First-principles data

[DFT (PBEsol)] Sn3PbTe4 (#221): Voigt–Reuss–Hill shear modulus = 30.02 GPa, Young's modulus (Voigt–Reuss–Hill average) = 74.36 GPa, ω_max(Γ) of the simulation cell = 95.54 cm-1, excess enthalpy over a mechanical mixture of Fm-3m PbTe and Fm-3m SnTe = 5.313 meV/atom, Poisson's ratio (Voigt–Reuss–Hill average) = 0.238, longitudinal wave velocity of the polycrystalline aggregate = 3.521 km/s
[PET-MAD-S 1.6+D3(BJ) (machine-learned potential)] Sn2Cd2Se3Te (#12): Voigt–Reuss–Hill shear modulus = 25.72 GPa, Young's modulus (Voigt–Reuss–Hill average) = 66.71 GPa, Poisson's ratio (Voigt–Reuss–Hill average) = 0.297, longitudinal wave velocity of the polycrystalline aggregate = 3.660 km/s, transverse sound velocity vt of the polycrystalline aggregate = 1.968 km/s, Debye temperature from elastic constants = 221.3 K
[PET-OMat-S (machine-learned potential)] Sc2S2Te (#164): Voigt–Reuss–Hill shear modulus = 21.35 GPa, Young's modulus (Voigt–Reuss–Hill average) = 57.82 GPa, elastic constant C11 = 91.91 GPa, elastic constant C12 = 57.18 GPa, elastic constant C13 = 50.70 GPa, elastic constant C33 = 94.99 GPa
[DFT (PBEsol)] LiTiRhSn (#216): Voigt–Reuss–Hill shear modulus = 67.55 GPa, Young's modulus (Voigt–Reuss–Hill average) = 174.8 GPa, elastic constant C11 = 198.4 GPa, elastic constant C12 = 113.2 GPa, elastic constant C44 = 92.08 GPa
[rigid-ion Morse (force field)] Ca2MgO3 (P-3m1): Voigt–Reuss–Hill shear modulus = 63.57 GPa, Young's modulus (Voigt–Reuss–Hill average) = 164.1 GPa, elastic constant C11 = 193.6 GPa, elastic constant C12 = 96.58 GPa, elastic constant C13 = 93.11 GPa, elastic constant C33 = 223.0 GPa
[SevenNet-0 (machine-learned potential)] CaBiPO6 (#149): Voigt–Reuss–Hill shear modulus = 44.77 GPa, Young's modulus (Voigt–Reuss–Hill average) = 117.9 GPa, elastic constant C11 = 220.2 GPa, elastic constant C12 = 128.0 GPa, elastic constant C13 = 51.30 GPa, elastic constant C33 = 132.2 GPa
[PET-OMAD-S (machine-learned potential)] In2PSb (#31): Voigt–Reuss–Hill shear modulus = 21.85 GPa, Young's modulus (Voigt–Reuss–Hill average) = 57.20 GPa, Poisson's ratio (Voigt–Reuss–Hill average) = 0.309, empirical-model Hv = 3.299 GPa, longitudinal wave velocity of the polycrystalline aggregate = 3.839 km/s, transverse sound velocity vt of the polycrystalline aggregate = 2.019 km/s
[EAM (force field)] Ti3Al2 (R-3m): Voigt–Reuss–Hill shear modulus = 19.01 GPa, Young's modulus (Voigt–Reuss–Hill average) = 53.06 GPa, elastic constant C11 = 137.6 GPa, elastic constant C12 = 66.34 GPa, elastic constant C13 = 49.00 GPa, elastic constant C33 = 159.1 GPa
[MACE-MPA-0 (machine-learned potential)] Mg2Cd2Zn3S7 (Cm): Voigt–Reuss–Hill shear modulus = 22.52 GPa, Young's modulus (Voigt–Reuss–Hill average) = 60.01 GPa, Poisson's ratio (Voigt–Reuss–Hill average) = 0.332, longitudinal wave velocity of the polycrystalline aggregate = 4.964 km/s, transverse sound velocity vt of the polycrystalline aggregate = 2.488 km/s, Debye temperature from elastic constants = 293.8 K
[DFT (PBEsol)] Sr2TiPbO6 (#225): Voigt–Reuss–Hill shear modulus = 72.63 GPa, Young's modulus (Voigt–Reuss–Hill average) = 188.2 GPa, elastic constant C11 = 286.0 GPa, elastic constant C12 = 86.83 GPa, elastic constant C44 = 58.68 GPa
[PET-OMat-S (machine-learned potential)] Al4AsSb3 (#156): Voigt–Reuss–Hill shear modulus = 29.36 GPa, Young's modulus (Voigt–Reuss–Hill average) = 73.99 GPa, elastic constant C11 = 92.96 GPa, elastic constant C12 = 34.80 GPa, elastic constant C13 = 24.13 GPa, elastic constant C33 = 110.4 GPa
[rVV10] C26H8I2F14N2O4 (#2): Voigt–Reuss–Hill shear modulus = 4.92 GPa, Young's modulus (Voigt–Reuss–Hill average) = 13.20 GPa, Poisson's ratio (Voigt–Reuss–Hill average) = 0.342
[MACE-MPA-0 (machine-learned potential)] Ta6GeSb (#200): Voigt–Reuss–Hill shear modulus = 77.96 GPa, Young's modulus (Voigt–Reuss–Hill average) = 209.6 GPa, elastic constant C11 = 352.5 GPa, elastic constant C12 = 159.6 GPa, elastic constant C44 = 67.59 GPa, Poisson's ratio (Voigt–Reuss–Hill average) = 0.344
[MACE-MPA-0 (machine-learned potential)] Mn6ZnSnN2 (P4/mmm): Voigt–Reuss–Hill shear modulus = 62.33 GPa, Young's modulus (Voigt–Reuss–Hill average) = 154.2 GPa, elastic constant C11 = 177.8 GPa, elastic constant C12 = 61.19 GPa, elastic constant C13 = 58.17 GPa, elastic constant C33 = 169.4 GPa
[PET-OMat-S (machine-learned potential)] Ge3Si3N8 (#146): Voigt–Reuss–Hill shear modulus = 122.1 GPa, Young's modulus (Voigt–Reuss–Hill average) = 308.6 GPa, elastic constant C11 = 406.2 GPa, elastic constant C12 = 133.3 GPa, elastic constant C13 = 108.8 GPa, elastic constant C33 = 440.7 GPa
[SevenNet-l3i5 (machine-learned potential)] RuRhNiAl3 (#99): Voigt–Reuss–Hill shear modulus = 55.12 GPa, Young's modulus (Voigt–Reuss–Hill average) = 151.3 GPa, elastic constant C11 = 278.3 GPa, elastic constant C12 = 170.8 GPa, elastic constant C13 = 159.6 GPa, elastic constant C33 = 249.2 GPa
[PET-OMAD-S (machine-learned potential)] Pt2Cu3Al2 (#160): Voigt–Reuss–Hill shear modulus = 62.36 GPa, Young's modulus (Voigt–Reuss–Hill average) = 165.6 GPa, elastic constant C11 = 246.1 GPa, elastic constant C12 = 124.5 GPa, elastic constant C13 = 98.43 GPa, elastic constant C33 = 306.5 GPa
[DFT (PBEsol)] Ag2SnSTeSe (#9): Voigt–Reuss–Hill shear modulus = 13.18 GPa, Young's modulus (Voigt–Reuss–Hill average) = 36.35 GPa, ω_max(Γ) of the simulation cell = 278.9 cm-1, excess enthalpy over a mechanical mixture of Cmc21 Ag2SnSSe2 and Cmc21 Ag2SnSTe2 = 2.015 meV/atom, Poisson's ratio (Voigt–Reuss–Hill average) = 0.379, longitudinal wave velocity of the polycrystalline aggregate = 3.413 km/s
[DFT (PBEsol)] LiBaSrO6At (F-43m): Voigt–Reuss–Hill shear modulus = 49.07 GPa, Young's modulus (Voigt–Reuss–Hill average) = 123.5 GPa, elastic constant C11 = 132.4 GPa, elastic constant C12 = 61.30 GPa, elastic constant C44 = 60.89 GPa
[DFT (PBEsol)] Mg3Hg3S4Te2 (#156): Voigt–Reuss–Hill shear modulus = 14.05 GPa, Young's modulus (Voigt–Reuss–Hill average) = 38.48 GPa, elastic constant C11 = 70.31 GPa, elastic constant C12 = 42.45 GPa, elastic constant C13 = 34.03 GPa, elastic constant C33 = 80.67 GPa
[PET-MAD-S 1.6 (machine-learned potential)] Sr2ZnPAs (#11): Voigt–Reuss–Hill shear modulus = 12.35 GPa, Young's modulus (Voigt–Reuss–Hill average) = 33.52 GPa, Poisson's ratio (Voigt–Reuss–Hill average) = 0.357, longitudinal wave velocity of the polycrystalline aggregate = 3.666 km/s, transverse sound velocity vt of the polycrystalline aggregate = 1.728 km/s, Debye temperature from elastic constants = 191.1 K
[CHGNet 0.3.0+D3(BJ) (machine-learned potential)] Sr3Al3Si2NbO14 (P321): Voigt–Reuss–Hill shear modulus = 41.45 GPa, Young's modulus (Voigt–Reuss–Hill average) = 108.6 GPa, elastic constant C11 = 139.3 GPa, elastic constant C12 = 61.08 GPa, elastic constant C13 = 74.19 GPa, elastic constant C33 = 167.4 GPa
[DFT (PBEsol)] pilsenite (Bi4Te3) (R-3m): Voigt–Reuss–Hill shear modulus = 22.83 GPa, Young's modulus (Voigt–Reuss–Hill average) = 57.73 GPa, elastic constant C11 = 75.67 GPa, elastic constant C12 = 23.38 GPa, elastic constant C13 = 30.17 GPa, elastic constant C33 = 52.46 GPa
[MACE-MPA-0 (machine-learned potential)] La2YO2 (#139): Voigt–Reuss–Hill shear modulus = 18.79 GPa, Young's modulus (Voigt–Reuss–Hill average) = 47.37 GPa, elastic constant C11 = 73.87 GPa, elastic constant C12 = 8.59 GPa, elastic constant C13 = 15.48 GPa, elastic constant C33 = 70.37 GPa